Computed values

- CuMg₃O₄ (Pm3̄m, No. 221): HSE06 total magnetic moment 0.00 μB per formula unit
- CaMg₄O₅ (R3̄m, No. 166): r²SCAN total magnetic moment 0.00 μB per formula unit